Computed values

1. MgRh2SnO6 (R3), at 600 K: r²SCAN phonon thermal conductivity in the a direction inside one 100 nm grain 6.3 W m⁻¹ K⁻¹, κL along b in a single 100 nm grain 6.3 W m⁻¹ K⁻¹, κL along c in a single 100 nm grain 6.6 W m⁻¹ K⁻¹
2. Ba3Ta2VO9 (No. 164), at T = 300 K: r²SCAN+U phonon thermal conductivity in the a direction inside one 100 nm grain 5.1 W m⁻¹ K⁻¹, κL along b in a single 100 nm grain 5.1 W m⁻¹ K⁻¹, κL along c in a single 100 nm grain 4.2 W m⁻¹ K⁻¹
3. YAsS3 (Ama2), at 600 K: r²SCAN+rVV10 phonon thermal conductivity in the a direction inside one 100 nm grain 0.79 W m⁻¹ K⁻¹, κL along b in a single 100 nm grain 0.71 W m⁻¹ K⁻¹, κL along c in a single 100 nm grain 0.53 W m⁻¹ K⁻¹
4. Mg2ZnAs2 (No. 156), at T = 300 K: r²SCAN phonon thermal conductivity in the a direction inside one 100 nm grain 1.7 W m⁻¹ K⁻¹, κL along b in a single 100 nm grain 1.7 W m⁻¹ K⁻¹, κL along c in a single 100 nm grain 1.0 W m⁻¹ K⁻¹